[r²SCAN] Sc₆Pd₂In (Immm): absorption cross section per particle volume (C_abs/V) for a small sphere immersed in water, 400 to 700 nm = 22 μm²/μm³, absorption cross section per particle volume (C_abs/V) for a small sphere immersed in water, 700 to 1350 nm = 5.2 μm²/μm³
[r²SCAN + spin-orbit coupling] SrTaF₇ (P2₁/m), p-type transport (remark: The holes are so heavy that they may hop rather than move in bands, which the calculation assumes): Seebeck coefficient at 300 K and a carrier concentration of 1e+18 cm⁻³ = 709 μV K⁻¹, Seebeck coefficient at 300 K and a carrier concentration of 1e+19 cm⁻³ = 511 μV K⁻¹, Seebeck coefficient at 300 K and a carrier concentration of 1e+20 cm⁻³ = 316 μV K⁻¹, Seebeck coefficient at 300 K and a carrier concentration of 1e+21 cm⁻³ = 148 μV K⁻¹
[r²SCAN] AgAuZn (P6₃/mmc): mean Bader charge on silver atoms = 0.09 e, mean Bader charge on gold atoms = -0.64 e, mean Bader charge on zinc atoms = 0.55 e
[r²SCAN+rVV10] CsC₆ (R-3m): shear elastic modulus = 74 GPa, E = 184 GPa
[r²SCAN+rVV10] Na3GdI2Br4 (C2): effective density of states in the valence band at 300 K = 1.1e+20 cm⁻³, valence-band separation E_v1 − E_v2 within the VBM spin channel = 0.36 eV, ΔE to VB top of opposite spin = 0.05 eV
[Boltzmann equation in r²SCAN] InGa2AlO6 (C2/c): fractional contribution of intermode tunnelling to κ_ph at T = 300 K from the phonon Boltzmann equation in r2SCAN = 2.68 %, ratio of largest to smallest principal lattice thermal conductivity at 300 K from the phonon Boltzmann equation at the r²SCAN level = 1.62, lowest principal lattice thermal conductivity at 300 K from the phonon Boltzmann equation with r2SCAN force constants = 10.37 W/m·K, r2SCAN average phonon linewidth-to-frequency ratio at 300 K = 1.2 %, average κ_L at 300 K (BTE, r2SCAN) = 13.18 W/m·K
[r²SCAN] Sc₅Zn₄Ga (P4/mmm): number of electrons in occupied 4p states per Ga atom = 2.6, DOS-weighted average of E − E_F over occupied Ga 4p states = -2.44 eV
[r²SCAN+rVV10] Cs₂TlIrCl₆ (Fm-3m): d_NN(Ir–Cl) = 2.35 angstrom, d_NN(Tl–Cl) = 2.95 angstrom, d_NN(Cs–Cl) = 3.76 angstrom
[optB88-vdW] Sc₃VRu₄ (P4/mmm): electronic DOS in a window of about ±0.2 eV centered on the Fermi energy = 0.474 states/eV per atom
[DD-RSH-CAM] ferroelectric LiNbO3 (R3c), interstitial Ti: luminescence band width at 300 K for capture of a hole by the defect with charge +3 = 0.79 eV
[DD-r²SCANH] zinc-blende magnesium selenide, chromium incorporated on the magnesium sublattice, on 1 of 27 sublattice sites (remark: doubtful): calculated largest E_g near the Fermi energy = 2.970 eV, calculated HOMO-LUMO energy gap ΔE_HL = 2.970 eV [experiment: undoped MgSe (zincblende, F-43m): band gap = 4.0 eV]
[r²SCAN] Y₁₀Ge₃Bi₃ (P-62m): unscreened intraband plasma energy = 2.27 eV, minimum unscreened ħω_p over polarizations = 2.09 eV, lowest plasmon excitation energy = 14.10 eV, solar energy absorption of an opaque layer = 55 %, visible light transmittance of a 10 nm film = 32 %, width of the hyperbolic frequency range = 0.00 eV
[r²SCAN] Yb₂IrGe₂ (C2/m): Fermi-level DOS including spin-orbit effects = 2.50 per eV per atom
[r²SCAN] Sc₃Pd₂Cu (P-3m1): ρλ figure of merit along the worst transport axis = 10.6 ×10⁻¹⁶ Ω m²
[r²SCAN+rVV10] MgCl₂·2H₂O (C2/m): r.m.s. amplitude of vibration of hydrogen parallel to the a axis at 298 K = 0.233 angstrom, u_rms(H) along b at 298 K = 0.175 angstrom, square root of the c-axis mean-square displacement (MSD) of H at 298 K = 0.231 angstrom, r.m.s. amplitude of vibration of chlorine parallel to the a axis at 298 K = 0.129 angstrom, u_rms(Cl) along b at 298 K = 0.151 angstrom, square root of the c-axis mean-square displacement (MSD) of Cl at 298 K = 0.125 angstrom
[HSEsol] SrMg₈Hg₃Se₁₂ (P1): calculated E_gap = 2.32 eV
[HSE06] Na2Hg2PoO6 (C2/m): calculated E_gap = 2.75 eV
[r²SCAN] MgRhGa2 (Cmcm): unscreened intraband plasma energy = 5.05 eV, minimum unscreened ħω_p over polarizations = 3.60 eV, lowest plasmon excitation energy = 15.79 eV, solar energy absorption of an opaque layer = 43 %, visible light transmittance of a 10 nm film = 27 %, width of the hyperbolic frequency range = 0.00 eV
[MACE-MPA-0 (machine-learned potential)] CsAuZnSe2 (Cmme): V/N = 31.4 Å3/atom
[PBEsol] InAl₅N₄As₂ (R3), +2.4% biaxial (0001) strain at constant perpendicular cell length: lowest optical phonon frequency at Γ (imaginary shown as negative) = 84.60 cm⁻¹, average electronic part of the relative permittivity = 7.385, mean long-wavelength refractive index = 2.718
[HSE06] C₁₅H₁₃NO₃ (P-1): calculated minimum direct band gap = 2.56 eV, calculated band gap with SOC = 2.50 eV
[r²SCAN] Fe₂Co₂Al₇ (I4/mmm): mass density = 5.12 g/cm^3, decomposition energy ΔE_d (compound minus competing phases) = 11 meV per atom, cohesive energy (E_coh) = 4.34 eV per atom, Fermi-level density of states = 0.19 per eV per atom
[r²SCAN] La₃MoO₆ (P2₁/c): E_form = -3.14 eV per atom
[r²SCAN+rVV10] C4H6O3S2 (P21/c): calculated E_gap = 3.30 eV
[r²SCAN] LaIrGe2 (Immm): partial DOS of La 5d states at E_F per eV and La atom = 0.47, partial DOS of La 4f states at E_F per eV and La atom = 0.073, partial DOS of Ir 5d states at E_F per eV and Ir atom = 0.43, partial DOS of Ge 4s states at E_F per eV and Ge atom = 0.022, partial DOS of Ge 4p states at E_F per eV and Ge atom = 0.28
[r²SCAN+rVV10 shifted to the HSE06 gap] AsPO₄ (Pnma): zero-frequency electronic refractive index = 1.79, optical dielectric constant = 3.22, n(589 nm) = 1.82, zero-frequency electronic birefringence Δn(0) = 0.053, optical anisotropy Δn (589 nm) = 0.059, V-number = 47
[r²SCAN] Ca₆AuIn₂ (P4₂/mnm): imaginary dielectric function ε_2 (interband only) at 3 eV = 3.3, imaginary dielectric function ε_2 (interband only) at 5 eV = 4.2
[HSE06] La₂Ni₂SbP (P-6m2): calculated E_gap = 0.00 eV
[HSE06 + spin-orbit coupling] LuSBr (Pmmn), holes: Seebeck coefficient at 300 K and a carrier concentration of 1e+18 cm⁻³ = 462 μV K⁻¹, Seebeck coefficient at 300 K and a carrier concentration of 1e+19 cm⁻³ = 270 μV K⁻¹, Seebeck coefficient at 300 K and a carrier concentration of 1e+20 cm⁻³ = 118 μV K⁻¹, Seebeck coefficient at 300 K and a carrier concentration of 1e+21 cm⁻³ = 47 μV K⁻¹
[HSE06] Lu₂Ti₄O₁₁ (C2/c), vacant oxygen site, Wyckoff site 8f, x = 0.13, y = 0.2, z = 0.95 (remark: further charges may be stable): (2+/+) CTL above the VBM = 3.76 eV, (2+/+) CTL below the CBM = 1.05 eV, (+/0) CTL above the VBM = 3.96 eV, (+/0) CTL below the CBM = 0.85 eV
[HSE06] Ba3LaRuO6 (R-3c): calculated E_gap = 2.11 eV
[PBEsol + spin-orbit coupling] HfRh4Zn2In (P4/mmm): ħω_p = 3.5 eV, r.m.s. band velocity at the Fermi level = 0.62 ×10⁶ m/s, Allen–Dynes logarithmically averaged phonon energy = 15 meV, α²F(ω)/ω-weighted RMS phonon energy = 18 meV, Eliashberg function moment 2∫ω α²F(ω) dω = 26 meV², energy below which phonons contribute 50% of the EPC constant λ = 16 meV